Simulation summary

With r2SCAN, we obtain for In4Ni4La3 (Immm) a number of 5d electrons per lanthanum atom in filled states of 2.3, a mean energy of the filled lanthanum 5d states measured from the Fermi level of -2.20 eV, a number of 4f electrons per lanthanum atom in filled states of 0.2, a mean energy of the filled lanthanum 4f states measured from the Fermi level of -1.35 eV, a number of 3d electrons per nickel atom in filled states of 8.9 and a mean energy of the filled nickel 3d states measured from the Fermi level of -1.60 eV. With HSE06, we obtain for Mg3Nb6O11 (P-3m1) a theoretical direct band gap of 1.68 eV. With r2SCAN+rVV10, we obtain for the (102) surface of MgZn3Te4 (I-42m) (ending in MgZn3Te4 over MgZn3Te4, from the bulk band edges) a surface electron affinity (EA) of 3.56 eV. Calculations on AlScSr2O6 (Fm-3m) with r2SCAN yield a λep of 0.205 and a 300 K electron mean free path of 5.357 nm. Calculations on AlAuNd (Pnma) with r2SCAN yield a bulk modulus K of 89 GPa. With r2SCAN, we obtain for Al12Mo (Im-3) a plasma frequency ωp of 3.8 eV, a root mean square electron velocity on the Fermi surface of 0.59 ×10⁶ m/s, a density of states at the Fermi level for both spins of 0.25 per eV per atom, an Eliashberg coupling constant λ of 0.30, a λtr of 0.29 and a λtr-weighted median phonon energy of 28 meV. With r2SCAN, we obtain for CoMn7 (Im-3m) a ΔEf of -0.02 eV/atom. With r2SCAN+rVV10, we obtain for URb2S2Br2 (I4/mmm) a U–S nearest-neighbor distance of 2.63 Å, a U–Br nearest-neighbor distance of 2.91 Å and a Rb–Br nearest-neighbor distance of 3.41 Å. Calculations on V2CrS6 (P2/c) (at T = 300 K) with r2SCAN+rVV10 yield a median vg of heat-carrying phonons along the κ_max direction of 2.5 km/s and a median τph (heat carriers, highest-κ direction) of 12 ps. With r2SCAN, we obtain for copper indium oxide (R-3m) (lattice parameters set to CuTlO2 values) a ⟨dNN⟩ of 1.969 Å and an average nearest-neighbor distance at the 6-coordinate In site of 2.264 Å. Calculations on the Mo5W2(101) surface (I4/mmm) (9.3 Å thick) with r2SCAN yield an E_surf of 3.67 J/m^2. With PBEsol, we obtain for Sn4SSeTe2 (R-3m) a min. optical phonon freq. at Γ (imag. as negative) of 18.87 cm^-1. Calculations on a neutral O vacancy in wolframite-type ScTaO4 (P2/c) (site 4g at 0.28 0.39 0.06, O-rich) with r2SCAN yield an unrelaxed formation energy E_f of 6.66 eV and a ΔM_tot of 0.0 μ_B. Calculations on eta-Mn3Mo3C with r2SCAN yield a ΔEf of -0.04 eV/atom. With r2SCAN, we obtain for hexagonal tantalum disilicide (at T = 600 K) (remark: metallic, and in good metals electrons carry most of the heat; by r2SCAN, their part is 25 W/(m K) at 300 K; the lattice part leaves out scattering by electrons, so may be too high) a lattice thermal conductivity (κl) along [100] of 8.0 W/mK, a κ_lat (b axis) of 8.0 W/mK and a lattice thermal conductivity κl in the c direction of 11 W/mK. Calculations on the wurtzite gallium(III) nitride(21-30) surface (GaN-terminated, with GaN beneath) with r2SCAN yield a surface LUMO depth below the bulk conduction band minimum of 0.13 eV and a scalar surface stress ½ Tr f (positive if tensile) of -0.9 N/m.